{"compound": "ZrNb2B6", "space_group": "#191", "method": "r²SCAN", "ħω_p (intraband, unscreened) [eV]": 7.13, "lowest principal unscreened plasma frequency [eV]": 7.05, "lowest plasmon frequency [eV]": 22.25, "plasmonic FOM (−Re ε/Im ε) at 633 nm": 0.72, "solar absorptance α_s (opaque) [%]": 32, "VLT (10 nm film) [%]": 35}
{"compound": "ZrRuSi", "space_group": "#189", "system": "uniaxially strained by +1.5% along [11-20]", "method": "GGA-PBEsol", "n(193 nm)": 2.007, "extinction coefficient at 193 nm": 1.904}
{"compound": "VF4", "space_group": "#14", "method": "r2SCAN+U+rVV10", "Néel temperature [K]": 10, "T_ord (mean field) [K]": 24, "Curie-Weiss temperature θ_CW [K]": -24, "spin wave (SW) bandwidth W_SW [meV]": 13, "maximum magnon velocity [km s⁻¹]": 4.9}
{"compound": "LaFeF6", "space_group": "#225", "system": "+1.6% biaxial strain in (110), no Poisson relaxation", "method": "SCAN", "computed band gap E_g [eV]": 2.67}
{"compound": "patrónite (VS4)", "method": "r2SCAN+rVV10", "square root of the per-axis mean-square displacement (MSD) of V at 298 K [Å]": 0.112, "square root of the per-axis mean-square displacement (MSD) of S at 298 K [Å]": 0.131}
{"compound": "LaScIn2N4", "space_group": "Cmmm", "method": "r²SCAN", "volume [Å^3/atom]": 13.8}
{"compound": "Ta2O3(TeO3)2", "space_group": "P21/c", "system": "N on O's site, site 4e at 0.28 0.07 0.91", "method": "r2SCAN with HSE06 band edges", "zero-phonon line (ZPL) for electron capture at q = 0 [eV]": 2.83, "Franck–Condon relaxation energy on electron trapping by the 0 charge state [eV]": 1.38, "mean energy of the phonons coupled to electron capture by a center of charge 0 [meV]": 53, "Huang–Rhys factor S (lower bound, electron capture, q = 0)": 26.2, "classical barrier for nonradiative electron capture in the 0 charge state [eV]": 0.38, "peak emission energy E_em for electron capture at charge 0 (if radiative) [eV]": 1.45}
{"compound": "Pd4CuZn3", "space_group": "I4/mmm", "method": "r²SCAN", "computed band gap E_g [eV]": 0.00}
{"compound": "CsPuSF2", "space_group": "#63", "method": "r²SCAN", "magnitude of the S quadrupole coupling constant [MHz]": 3.05, "highest-frequency S NQR line [MHz]": 1.53, "fluorine electric field gradient (V_zz) [×10²¹ V/m²]": 2.50, "fluorine electric field gradient (EFG) asymmetry parameter": 0.05}
{"compound": "Cu2SnSe2S", "space_group": "#9", "method": "HSE", "volume [Å^3/atom]": 22.5}
{"compound": "Ti2CF2", "space_group": "#166", "method": "r2SCAN+rVV10", "enthalpy of formation [eV atom⁻¹]": -2.44}
{"compound": "ordered Sb2S0.5Se1.5Te", "space_group": "#160", "method": "r2SCAN+rVV10", "average electron effective mass [m₀]": 0.16}
{"compound": "CaSiO3-walstromite", "system": "native Si interstitial (Si_i), Δμ at the growth limit of lowest defect ΔH_f", "method": "r2SCAN with HSE06 band edges", "formation energy for E_F in the middle of the band gap [eV]": 2.48}
{"compound": "ScHfPd6", "space_group": "#123", "method": "r²SCAN", "K_0 [GPa]": 177}
{"compound": "hexagonal La2O3", "space_group": "P-3m1", "system": "Ge on La's site next to a vacancy of La", "method": "HSE", "remark": "Ge_La–v_La can rearrange into a lower defect", "metastable (-1/-2) defect level above the top of the valence band [eV]": 1.02, "metastable (-1/-2) defect level below the bottom of the conduction band [eV]": 4.29, "metastable (-2/-3) defect level above the top of the valence band [eV]": 4.51, "metastable (-2/-3) defect level below the bottom of the conduction band [eV]": 0.79}
{"compound": "LaY3Rh3PtSbTe3", "space_group": "#38", "system": "temperature: 600, bands: hse06, carriers: holes, doping: 19", "method": "r2SCAN's bands fitted to HSE06's (with spin-orbit coupling)", "input bandgap (HSE06+SOC) [eV]": 0.76}
{"compound": "ordered Cs0.75K0.25Au", "space_group": "#47", "method": "HSE", "computed minimum direct band gap [eV]": 0.81, "computed band gap with SOC [eV]": 0.60, "computed minimum direct band gap with spin-orbit coupling [eV]": 0.78}
{"compound": "BiReO4", "space_group": "#63", "method": "r²SCAN", "average Bader volume of Bi [Å3]": 19.1, "average Bader volume of Re [Å3]": 10.3, "average Bader volume of O [Å3]": 12.6}
{"compound": "AlB4P4Sb", "space_group": "#82", "method": "r²SCAN", "enthalpy of formation [eV atom⁻¹]": -0.25}
{"compound": "TlAg3TiSe4", "space_group": "#215", "method": "r2SCAN+rVV10", "enthalpy of formation [eV atom⁻¹]": -0.54}
{"compound": "Ba2AlMoO6", "space_group": "#139", "method": "r2SCAN+U and HSE06", "low-frequency dielectric constant": 27.3}
{"compound": "Pt4Au5", "space_group": "I4/mmm", "method": "r²SCAN", "K_0 [GPa]": 198}
{"compound": "BaCu", "space_group": "#62", "method": "r²SCAN", "average partial charge on barium by Bader partitioning [e]": 0.97, "average partial charge on copper by Bader partitioning [e]": -0.97}
{"compound": "Ca8Zn2Al", "space_group": "#71", "method": "r²SCAN", "average Bader volume of Ca [Å3]": 19.8, "average Bader volume of Zn [Å3]": 62.0, "average Bader volume of Al [Å3]": 64.8}